First-principles data

At the DFT-HSE06 level, KCuCl2 (C2/m) shows a calculated E_g (direct) of 4.62 eV. According to DFT-HSE06, Hf3Pt4Sb4 (I-42m) has a calculated E_g (direct) of 1.93 eV.